crystal	space group	case	method	remark	mean electron mass [m_e]	measured
C14H12O8S	P-1	-	r2SCAN+rVV10	-	3.40	-
CaO10SrTi4	P1	-3% biaxial strain in the (100) plane, other dimensions held	r2SCAN	-	1.21	-
As2Ca6I3P	C2/m	-	r2SCAN+rVV10	-	0.45	-
C17H15N7O	P-1	-	r2SCAN+rVV10	-	4.10	-
C9H10ClNO3S	P-1	-	r2SCAN+rVV10	-	4.90	-
Al5As3PSb	Imm2	-	optB86b-vdW	doubtful	0.36	-
Br6KTl2U	R3	-	r2SCAN+U	-	2.60	-
Al2BP3	I-4m2	-	LDA	-	0.32	-
cadmium(II) telluride (CdTe)	P63/m	-	r2SCAN+rVV10	-	0.15	CdTe (phase not stated): electron mass = 0.096 m_e (zone-centre band edge, estimated for 0 K)
BaHfAs2O8	P-3	-	r2SCAN	-	0.49	-
F6LiNbTl	P-31c	-	r2SCAN	-	29.00	-
F6INa	R-3	-	HLE16	doubtful	4.36	-